Simulation summary

Q: What does r2SCAN+U give for TiO2 [Imma, No. 74]?
A: The magnetic moment is 0.00 μB/formula unit.